First-principles data

orthorhombic LiMgF₃ in Cmcm, #63 was studied in PET-MAD-S 1.6 (machine-learned potential), where its unit-cell volume equals 194.0 Å³ and its number of atoms in the cell equals 20.

monoclinic MnPd₂Au₂ in C2/m, #12 was studied in r²SCAN, where its cell volume equals 159.5 Å³, its number of formula units Z equals 2 and its volume per atom equals 15.95 Å³.

ScAsO4 in I-4 was studied in PBEsol, where its unit cell volume (12 atoms) equals 268.3 Å³.

Li2SnTeO6 in Pnn2 was studied in r2SCAN+rVV10, where its unit cell volume equals 216.0 Å³ and its number of atoms in the cell equals 20.